Within rigid-ion Morse (force field), CaCu2O2 (space group I41/amd) (remark: doubtful: it relaxed to a cell whose proportions differ from the given one's by over 8%) is found to have a unit cell volume (Z = 4) of 228.3 Å³.
ZrHf2S2Te4 (space group C2/m, monoclinic) was studied in rVV10, where its unit cell volume equals 522.0 Å³ and its number of atoms in the cell equals 18.